DFT results

Within r2SCAN+rVV10, R-3m HgIn(10-14) on P63/mmc Sm(0001), fit 2 is found to have an ideal work of separation of 2.24 J m-2, a minimum interfacial distance of 3.12 Å and a work function difference (HgIn minus Sm) of 0.820 eV. Pd(111) on NiSi(111) (MnP structure) was studied in r2SCAN+rVV10 (remark: this method failed its lab check), where its ideal work of separation equals 4.04 J m-2, its W_adh (upper limit 2 × metal surface energy) equals 3.78 J m-2 and its Young contact angle θ_Y equals 0 degrees. Within r2SCAN+rVV10, P-3m1 PtS2(0001) on P63/mmc MoTe2(0001) is found to have an ideal work of separation of 0.355 J m-2, a minimum interfacial distance of 3.64 Å and an interface dipole potential of 0.386 eV. I-42d CuAlTe2(110) on F-43m AlSb(110) was studied in r2SCAN+rVV10, where its work of separation W_sep equals 1.21 J m-2, its minimum distance across the interface equals 2.53 Å and its interface dipole energy equals 0.03 eV. Within r2SCAN+rVV10, a film of P4/nmm AgLaOS(001) on Immm Sr2PdO3(001) is found to have an ideal work of separation of 0.93 J m-2, a minimum interfacial distance of 2.22 Å and an interface dipole potential of 1.49 eV. Within r2SCAN+rVV10, Fdd2 PtF4(100) on R-3c Fe2O3(01-12) is found to have an ideal work of separation of 1.05 J m-2, a minimum interfacial distance of 2.00 Å and an interface dipole potential of 4.20 eV. Within r2SCAN+rVV10, Cu(001) in contact with corundum-structured Al2O3(11−20) (remark: this method failed a lab check: a work of adhesion's change between two substrates) is found to have an ideal work of separation of 1.21 J m-2, a W_adh (upper limit 2 × metal surface energy) of 1.21 J m-2 and a Young contact angle θ_Y of 114 degrees. Measurements on Cu on Al2O3 find a work of adhesion of 0.49 J/m² (liquid metal, at metal's melting point). Within r2SCAN+rVV10, a film of P-62m Pd2Si(0001) on R-3m Sb2Te3(0001) (remark: this method failed a lab check: work of separation) is found to have an ideal work of separation of 0.96 J m-2. a film of P4/mmm CoPt(100) on F-43m SiC(110) was studied in r2SCAN+rVV10 (remark: this method failed a lab check: work of separation), where its ideal work of separation equals 3.44 J m-2. Within r2SCAN+rVV10, a film of Pm-3m RuAl(100) on R-3 Y6WO12(11-20) (remark: this method failed a lab check: work of separation) is found to have an ideal work of separation of 1.65 J m-2. Within r2SCAN+rVV10, a film of P4/mmm TaRu(101) on C2/m SrBi2O4(100) (remark: this method failed a lab check: work of separation) is found to have an ideal work of separation of 1.46 J m-2. Within r2SCAN+rVV10, a film of P6_3/mmc AuSn(10-11) on Fm-3m Cu(100), lattice match 3 is found to have an ideal work of separation of 2.33 J m-2, a minimum interfacial distance of 2.56 Å and a work function difference (AuSn minus Cu) of -0.110 eV. Within r2SCAN+rVV10, a film of P6_3/mmc V2GaC(10-10) on F-43m InAs(110) (remark: this method failed a lab check: work of separation) is found to have an ideal work of separation of 1.03 J m-2. Pnma GeS(100) on R-3m Bi4Te3(10-14) was studied in r2SCAN+rVV10, where its ideal work of separation equals 0.327 J m-2, its minimum interfacial distance equals 2.93 Å and its interface dipole potential equals -0.0369 eV. Within r2SCAN+rVV10, Fm-3m MgS(100) on I41/a SrWO4(112), fit 2 is found to have an ideal work of separation of 0.763 J m-2, a minimum interfacial distance of 1.95 Å and an interface dipole potential of 0.426 eV. a film of F-43m CdS(110) on P6_3/mmc MoSe2(0001) was studied in r2SCAN+rVV10, where its ideal work of separation equals 0.269 J m-2, its minimum interfacial distance equals 3.37 Å and its interface dipole potential equals 0.219 eV.